Formula & Symmetry & Functional & Result \\
\hline
Sc$_4$Mg$_3$Pt & P4/mmm, No. 123 & r²SCAN & N(E$_F$) 0.65 per eV per atom \\
BaPtSi3 & I4mm & r²SCAN & (1/ρ)(dρ/dT) at 300 K 0.39 % per K; specific electrical resistance at 77 K 3.1 μΩ·cm; lowest 8 nm nanowire resistivity among the three axes at 300 K 38 μΩ·cm; current-weighted electron mean free path at 300 K 6.9 nm; transport relaxation time τ$_{tr}$ (Drude model, 300 K) 8.7 fs; Wiedemann–Franz electronic thermal conductivity at 300 K 28 W/m-K \\